Simulation summary

DFT-r2SCAN gives rhombohedral SrNiCuZn (space group #160) an E_hull of 1 meV per atom, an energy of cohesion of 3.12 eV atom⁻¹, a N(EF) of 0.45 per eV per atom, an unrenormalised electronic heat capacity coefficient of 4.24 mJ/(mol K²) and a volumetric mass density of 5.75 g/cm3. PBEsol+DMFT gives the (110) facet of tetragonal TiCo2Al3 (space group #123) (slab thickness = 4.0 Å) a Sommerfeld coefficient of 27.840 mJ/(mol K²).